Calculated properties

With r²SCAN+rVV10, we obtain for the calcium nitride Ca₃N₂ in R3̄c an average volume per atom of 17.9 Å³/atom.
Calculations on SrBiSb in P21/m with r²SCAN+rVV10 yield a formation enthalpy of -0.78 eV atom⁻¹.
With r²SCAN, we obtain for the lanthanum rhodium phosphide La₃Rh₄P₄ in Immm a resistivity × MFP, worst axis of 42.1 ×10⁻¹⁶ Ω m².
With LAK, we obtain for neutral Si(Sn) (site 1 of 7) in Ge₈SiSn₇ in P1 (32 atoms/cell) a calculated energy of the lowest unoccupied state relative to the highest occupied state of 0.000 eV.
With r²SCAN, we obtain for the (001) surface of Nd2HgO4 in C2/m (ending in O over Hg) an outward relaxation of surface O atoms relative to the slab center of -0.10 Å.
Calculations on Mg2Hg2ZnSe5 in Imm2 (on the lattice of Mg2Cd2ZnSe5) with HSE06 yield a calculated E_g (direct) of 1.631 eV.
Calculations on intermetallic Ca₂Pt₃In in R3̄m with r²SCAN yield a DOS at E_F of 0.41 per eV per atom.
With r²SCAN+rVV10, we obtain for the radium lead sulfide RaPb₂S₃ in Immm an electron m* (∥ b) of 0.13 m₀, an electron effective mass along [100] of 0.77 m₀ and an electron effective mass m_e* along the c direction of 1.6 m₀.
With r²SCAN, we obtain for the lutetium nickel germanide LuNiGe in Pnma a formation enthalpy of -0.83 eV atom⁻¹.
Calculations on tantalum nitride (100) (Fm3̄m) covered by Ta₄AlC₃(0001) (P6₃/mmc), lattice match 2 with r²SCAN+rVV10 yield a work of separation of 3.45 J/m2, a shortest nearest-neighbor distance across the interface of 2.22 Å and a ΔΦ (Ta₄AlC₃ relative to TaN) of 1.83 eV.
With r²SCAN, we obtain for neutral V(Cd) (next to 3 S and 1 Se) in Cd₅S₄Se₂Zn in Pmm2 (24 atoms/cell) (remark: doubtful: the moment doesn't fit the electron count, so bands are partly filled on this k-mesh) a total spin magnetic moment of the cell of 1.447 μ_B and a largest atomic spin magnetic moment of 0.251 μ_B.
Calculations on intermetallic Mn₂Ga₅ in P4/mbm ((110) in-plane biaxial strain of +2.4%) with PBEsol+DMFT yield a highest long-lived on-site d-electron moment in the paramagnetic (PM) phase of 2.192 μ_B and a maximum equal-time d-shell moment of 2.767 μ_B.
Calculations on LaNi2Ga2 in Fddd with r²SCAN yield a resistivity × MFP, worst axis of 19.9 ×10⁻¹⁶ Ω m².
With r²SCAN, we obtain for the barium gallium oxide BaGa₄O₇ in Pmn2₁ a root-mean-square displacement of barium atoms along a at 298 K of 0.127 Å, an rms displacement of Ba along the b axis at 298 K of 0.138 Å, a root-mean-square displacement of barium along the c axis at 298 K of 0.113 Å, a root-mean-square displacement of gallium atoms along a at 298 K of 0.084 Å, an rms displacement of Ga along the b axis at 298 K of 0.090 Å and a root-mean-square displacement of gallium along the c axis at 298 K of 0.085 Å.
Calculations on a randomly substituted solid solution of Dy₀.₂₅Sc₀.₇₅AlO₃ in Pnma with HSE06 (remark: 4f levels left out) yield a calculated smallest direct band-gap energy E_g,dir of 6.77 eV and a calculated bowing parameter b of the energy gap of 1.67 eV.
With r²SCAN, we obtain for a (213̄4)-oriented surface of yttrium indium oxide Y₃InO₆ in R3̄ (Y₂O₂-terminated, with O beneath, from the bulk band edges) a VBM depth below vacuum of 5.53 eV.
Calculations on Sr16V8O31 in P1 with r²SCAN+U shifted to the HSE06 gap yield a calculated absorption onset energy minus bandgap of 0.10 eV, a photon energy at which the direct absorption coefficient reaches 10 μm⁻¹ of 1.68 eV, a direct absorption coefficient at 589 nm of 16 per μm and a maximum theoretical PV efficiency for a 0.5-micrometer-thick absorber (direct absorption only) of 27.1 %.
Calculations on the cesium palladium selenide Cs₂PdSe₈ in I4₁/acd with PBE yield an average volume per atom of 36.5 Å³/atom.
With rVV10, we obtain for S₃Se₃VZr₂ in P3m1 (remark: without LO-TO splitting) a highest phonon wavenumber at q = 0 (without LO–TO splitting) of 323 cm^-1.
With r²SCAN+rVV10, we obtain for Ca₃SiO(001) (Pnma) covered by manganese(II) fluoride (100) (P4₂/mnm) a work of separation of 1.33 J/m2, a shortest nearest-neighbor distance across the interface of 2.16 Å and an interface dipole of 2.43 eV.
With r²SCAN, we obtain for GeLi₂MgTe₄ in I4̄ ((001) in-plane biaxial strain of +2%) a lowest zone-center optical phonon frequency (negative if imaginary) of 45.79 cm^-1, an average high-frequency dielectric constant of 6.041 and a n_∞ (orientational average) of 2.458.
With r²SCAN, we obtain for intermetallic Zr₃Ga₃Al in C2/m a zz component of the Al electric-field-gradient tensor in its principal axis system of 1.52 ×10²¹ V/m², a η of the EFG at Al of 0.46, an Al NQCC (absolute value) of 5.38 MHz and a highest pure quadrupole resonance frequency of aluminum of 1.56 MHz.
With r²SCAN+D3, we obtain for melt-quenched amorphous S₀.₅₃Ge₀.₃₅Sb₀.₁₂ (remark: a learned potential made the glass) an energy of formation of -0.191 eV atom⁻¹.
With r²SCAN, we obtain for the Co–Si antisite pair in cobalt silicide Co₃Si in P6₃/mmc (charge: 0) an antisite pair formation energy (nearby sites) of 0.07 eV.
With r²SCAN+rVV10 shifted to the HSE06 gap, we obtain for the rubidium potassium bromide Rb₃K₅Br₈ in R3̄m a photon energy at which the direct absorption coefficient reaches 1 μm⁻¹ of 5.61 eV, a calculated absorption onset energy minus bandgap of 0.01 eV, a photon energy at which the direct absorption coefficient reaches 10 μm⁻¹ of 6.37 eV, a direct absorption coefficient at 589 nm of 0.00 per μm and a maximum theoretical PV efficiency for a 0.5-micrometer-thick absorber (direct absorption only) of 0.0 %.
With r²SCAN, we obtain for intermetallic Y₃Ir₂Au in P4/mmm a DOS at E_F of 0.42 per eV per atom.
With r²SCAN+rVV10, we obtain for the potassium yttrium neptunium telluride K₃Y₂NpTe₆ in C2/m a NN Y–Te separation of 3.10 Å, a NN Np–Te separation of 3.16 Å and a NN K–Te separation of 3.45 Å.
With SCAN, we obtain for CdPb3Se2Te2 in R3m a formation enthalpy of -0.48 eV atom⁻¹.
As measured, NaTbS2 (R-3m) has a = 3.989, c = 19.87 Å (α-NaFeO2 type, X-ray diffraction). With PBEsol, we obtain for the sodium terbium sulfide NaTbS₂ in R3̄m a unit-cell parameter a of 3.956 Å, a c lattice constant of 19.71 Å, a D_calc of 4.589 g/cc and a nearest-neighbor distance averaged over all atoms of 2.773 Å.
With r²SCAN, we obtain for intermetallic La₂PdAu₃Al₄ in P4̄m2 a La 5d projected DOS at the Fermi level (states/eV per La atom) of 0.93, a La 4f projected DOS at the Fermi level (states/eV per La atom) of 0.078, a Pd 4d projected DOS at the Fermi level (states/eV per Pd atom) of 0.24, an Au 5d projected DOS at the Fermi level (states/eV per Au atom) of 0.096 and an Al 3p projected DOS at the Fermi level (states/eV per Al atom) of 0.50.
Calculations on the manganese tantalum telluride MnTaTe₄ in C2/m with r²SCAN+rVV10 yield a resistivity × MFP, worst axis of 59.2 ×10⁻¹⁶ Ω m² and a transport spin polarization of 60 %.
With HSE06, we obtain for a (110)-oriented surface of sodium niobium oxide NaNb₃O₈ in Ibam (O-terminated, with O and 2 O beneath, from the bulk band edges) a VBM depth below vacuum of 9.19 eV.